First-principles data

According to PET-OMAD-S (machine-learned potential), Na₃AsS₂Se₂ (P2₁) has a cell volume V of 367.1 Å³ and a number of formula units Z of 2.
At the r2SCAN+rVV10 level, BiOSe (I4/mmm) shows a unit cell volume of 244.3 Å³ and a number of formula units Z of 4.